Calculated properties

C14H24AuKN2O6S2 (P-1)
functional: r²SCAN+rVV10
11 component of the elastic stiffness tensor in Voigt notation: 19.2 GPa
12 component of the elastic stiffness tensor in Voigt notation: 8.2 GPa
13 component of the elastic stiffness tensor in Voigt notation: 8.6 GPa
22 component of the elastic stiffness tensor in Voigt notation: 19.4 GPa
23 component of the elastic stiffness tensor in Voigt notation: 10.3 GPa
33 component of the elastic stiffness tensor in Voigt notation: 20.1 GPa

CrSbSe3 (chromium antimony triselenide) (P2_1/m)
functional: r²SCAN+rVV10
46 component of the elastic stiffness tensor in Voigt notation: -0.3 GPa

Y2InSbO7 (Imma)
functional: DFT-r2SCAN
11 component of the elastic stiffness tensor in Voigt notation: 281 GPa
12 component of the elastic stiffness tensor in Voigt notation: 123 GPa
13 component of the elastic stiffness tensor in Voigt notation: 99.9 GPa
22 component of the elastic stiffness tensor in Voigt notation: 331 GPa
23 component of the elastic stiffness tensor in Voigt notation: 120 GPa
33 component of the elastic stiffness tensor in Voigt notation: 309 GPa

Zr4CoNiAs2 (Pm)
functional: DFT-r2SCAN
11 component of the elastic stiffness tensor in Voigt notation: 279 GPa
12 component of the elastic stiffness tensor in Voigt notation: 92.8 GPa
13 component of the elastic stiffness tensor in Voigt notation: 82.1 GPa
22 component of the elastic stiffness tensor in Voigt notation: 244 GPa
23 component of the elastic stiffness tensor in Voigt notation: 111 GPa
33 component of the elastic stiffness tensor in Voigt notation: 216 GPa

YAgOS (Pcca)
functional: DFT-r2SCAN
11 component of the elastic stiffness tensor in Voigt notation: 155 GPa
12 component of the elastic stiffness tensor in Voigt notation: 50.5 GPa
13 component of the elastic stiffness tensor in Voigt notation: 53.0 GPa
22 component of the elastic stiffness tensor in Voigt notation: 125 GPa
23 component of the elastic stiffness tensor in Voigt notation: 38.1 GPa
33 component of the elastic stiffness tensor in Voigt notation: 183 GPa

Y4CuS2 (Cmcm)
functional: DFT-r2SCAN
11 component of the elastic stiffness tensor in Voigt notation: 129 GPa
12 component of the elastic stiffness tensor in Voigt notation: 62.3 GPa
13 component of the elastic stiffness tensor in Voigt notation: 35.3 GPa
22 component of the elastic stiffness tensor in Voigt notation: 122 GPa
23 component of the elastic stiffness tensor in Voigt notation: 48.7 GPa
33 component of the elastic stiffness tensor in Voigt notation: 140 GPa

Zr3Ir2PdZnIn2 (Amm2)
functional: DFT-r2SCAN
44 component of the elastic stiffness tensor in Voigt notation: 59.4 GPa
55 component of the elastic stiffness tensor in Voigt notation: 82.8 GPa
66 component of the elastic stiffness tensor in Voigt notation: 77.4 GPa

C6O2F4 (fluoranil) (P2_1/c)
functional: r²SCAN+rVV10
44 component of the elastic stiffness tensor in Voigt notation: 7.7 GPa
55 component of the elastic stiffness tensor in Voigt notation: 7.1 GPa
66 component of the elastic stiffness tensor in Voigt notation: 6.6 GPa
15 component of the elastic stiffness tensor in Voigt notation: 4.5 GPa
25 component of the elastic stiffness tensor in Voigt notation: -4.1 GPa
35 component of the elastic stiffness tensor in Voigt notation: -0.7 GPa

NaTl-type LiIn
functional: DFT-r2SCAN
11 component of the elastic stiffness tensor in Voigt notation: 49.3 GPa
12 component of the elastic stiffness tensor in Voigt notation: 34.6 GPa
44 component of the elastic stiffness tensor in Voigt notation: 37.5 GPa
observed: C11 55.89 GPa (single crystal, 293 K, ultrasonic), C12 41.69 GPa (single crystal, 293 K, ultrasonic), C44 26.66 GPa (single crystal, 293 K, ultrasonic)

CsRbIn2Pb2 (P4mm)
functional: DFT-r2SCAN
11 component of the elastic stiffness tensor in Voigt notation: 34.2 GPa
12 component of the elastic stiffness tensor in Voigt notation: 14.9 GPa
13 component of the elastic stiffness tensor in Voigt notation: 7.9 GPa
33 component of the elastic stiffness tensor in Voigt notation: 18.3 GPa
44 component of the elastic stiffness tensor in Voigt notation: 5.1 GPa
66 component of the elastic stiffness tensor in Voigt notation: 16.3 GPa

LaNiPdSi2 (I-4m2)
functional: DFT-r2SCAN
11 component of the elastic stiffness tensor in Voigt notation: 209 GPa
12 component of the elastic stiffness tensor in Voigt notation: 76.8 GPa
13 component of the elastic stiffness tensor in Voigt notation: 95.7 GPa
33 component of the elastic stiffness tensor in Voigt notation: 191 GPa
44 component of the elastic stiffness tensor in Voigt notation: 74.5 GPa
66 component of the elastic stiffness tensor in Voigt notation: 48.5 GPa

LaMoO4Br (Pc)
functional: DFT-r2SCAN
46 component of the elastic stiffness tensor in Voigt notation: 0.0 GPa

Rb2Pt3USe6 (Fmmm)
functional: r²SCAN+rVV10
44 component of the elastic stiffness tensor in Voigt notation: 14.1 GPa
55 component of the elastic stiffness tensor in Voigt notation: 6.8 GPa
66 component of the elastic stiffness tensor in Voigt notation: 9.1 GPa

CaW2O6 (C2/m)
functional: r²SCAN+U
46 component of the elastic stiffness tensor in Voigt notation: 14.4 GPa

NiUS3 (Pnma)
functional: DFT-r2SCAN
11 component of the elastic stiffness tensor in Voigt notation: 97.1 GPa
12 component of the elastic stiffness tensor in Voigt notation: 83.4 GPa
13 component of the elastic stiffness tensor in Voigt notation: 48.3 GPa
22 component of the elastic stiffness tensor in Voigt notation: 183 GPa
23 component of the elastic stiffness tensor in Voigt notation: 65.3 GPa
33 component of the elastic stiffness tensor in Voigt notation: 94.9 GPa

ScPtGa (Pnma)
functional: DFT-r2SCAN
11 component of the elastic stiffness tensor in Voigt notation: 141 GPa
12 component of the elastic stiffness tensor in Voigt notation: 97.3 GPa
13 component of the elastic stiffness tensor in Voigt notation: 103 GPa
22 component of the elastic stiffness tensor in Voigt notation: 244 GPa
23 component of the elastic stiffness tensor in Voigt notation: 132 GPa
33 component of the elastic stiffness tensor in Voigt notation: 228 GPa